* Ag3TeSe3Cl (R3m): r²SCAN+rVV10 electron DOS effective mass 0.86 m0, 300 K effective density of conduction-band states N<sub>C</sub> 2e+19 cm^-3, CB1–CB2 separation 0.13 eV, hole effective mass 0.77 m0, density of states effective mass of holes 0.72 m0, 300 K effective density of valence-band states N<sub>V</sub> 1.5e+19 cm^-3
* Na<sub>2</sub>PbUS<sub>4</sub> (P2/m): DFT-r2SCAN electron DOS effective mass 4.0 m0, 300 K effective density of conduction-band states N<sub>C</sub> 2e+20 cm^-3, energy of the next same-spin conduction band above the lowest conduction band 0.10 eV, hole effective mass 2.7 m0, density of states effective mass of holes 5.6 m0, 300 K effective density of valence-band states N<sub>V</sub> 3.3e+20 cm^-3
* BaCaLaBiO<sub>6</sub> (P4<sub>2</sub>/nnm): DFT-r2SCAN electron DOS effective mass 0.94 m0, 300 K effective density of conduction-band states N<sub>C</sub> 2.3e+19 cm^-3, CB1–CB2 separation 0.00 eV, hole effective mass 3.5 m0, density of states effective mass of holes 6.5 m0, 300 K effective density of valence-band states N<sub>V</sub> 4.1e+20 cm^-3
* GdTa<sub>3</sub>O<sub>9</sub> (C2/m): DFT-r2SCAN electron DOS effective mass 1.1 m0, 300 K effective density of conduction-band states N<sub>C</sub> 3.1e+19 cm^-3, energy of the next same-spin conduction band above the lowest conduction band 0.38 eV, hole effective mass 1.7 m0, density of states effective mass of holes 2.6 m0, 300 K effective density of valence-band states N<sub>V</sub> 1e+20 cm^-3
* LiGaOS (Pmc2<sub>1</sub>): DFT-r2SCAN electron DOS effective mass 0.34 m0, 300 K effective density of conduction-band states N<sub>C</sub> 4.9e+18 cm^-3, CB1–CB2 separation 1.57 eV, hole effective mass 1.3 m0, density of states effective mass of holes 2.2 m0, 300 K effective density of valence-band states N<sub>V</sub> 8e+19 cm^-3
* ZnF<sub>2</sub> (P4<sub>2</sub>/nmc): DFT-r2SCAN electron DOS effective mass 0.44 m0, 300 K effective density of conduction-band states N<sub>C</sub> 7.3e+18 cm^-3, CB1–CB2 separation 4.19 eV, hole effective mass 2.6 m0, density of states effective mass of holes 7.2 m0, 300 K effective density of valence-band states N<sub>V</sub> 4.9e+20 cm^-3
* Na<sub>2</sub>AgSrF<sub>8</sub> (P-1): DFT-r2SCAN electron DOS effective mass 12 m0, 300 K effective density of conduction-band states N<sub>C</sub> 1e+21 cm^-3, energy of the next same-spin conduction band above the lowest conduction band 0.00 eV, hole effective mass 2.7 m0, density of states effective mass of holes 8.2 m0, 300 K effective density of valence-band states N<sub>V</sub> 5.9e+20 cm^-3
* NbSeS (R3m): r²SCAN+rVV10 electron DOS effective mass 5.7 m0, 300 K effective density of conduction-band states N<sub>C</sub> 3.4e+20 cm^-3, energy of the next same-spin conduction band above the lowest conduction band 0.09 eV, hole effective mass 3.1 m0, density of states effective mass of holes 9.2 m0, 300 K effective density of valence-band states N<sub>V</sub> 7e+20 cm^-3
* Ba2SrAs2 (P-3m1): r²SCAN+rVV10 electron DOS effective mass 0.65 m0, 300 K effective density of conduction-band states N<sub>C</sub> 1.3e+19 cm^-3, CB1–CB2 separation 1.43 eV, hole effective mass 0.56 m0, density of states effective mass of holes 0.91 m0, 300 K effective density of valence-band states N<sub>V</sub> 2.2e+19 cm^-3
* TaICl<sub>3</sub> (Immm): r²SCAN+rVV10 electron DOS effective mass 4.4 m0, 300 K effective density of conduction-band states N<sub>C</sub> 2.3e+20 cm^-3, CB1–CB2 separation 0.41 eV, hole effective mass 10 m0, density of states effective mass of holes 21 m0, 300 K effective density of valence-band states N<sub>V</sub> 2.4e+21 cm^-3
* Rb<sub>2</sub>Hg<sub>3</sub>Te<sub>2</sub> (C2/m): r²SCAN+rVV10 electron DOS effective mass 0.31 m0, 300 K effective density of conduction-band states N<sub>C</sub> 4.3e+18 cm^-3, CB1–CB2 separation 1.28 eV, hole effective mass 1.4 m0, density of states effective mass of holes 3.0 m0, 300 K effective density of valence-band states N<sub>V</sub> 1.3e+20 cm^-3
* Na<sub>5</sub>Ho<sub>4</sub>Si<sub>4</sub>O<sub>16</sub>F (I-4): DFT-r2SCAN electron DOS effective mass 0.50 m0, 300 K effective density of conduction-band states N<sub>C</sub> 8.9e+18 cm^-3, CB1–CB2 separation 1.08 eV, hole effective mass 9.2 m0, density of states effective mass of holes 12 m0, 300 K effective density of valence-band states N<sub>V</sub> 1e+21 cm^-3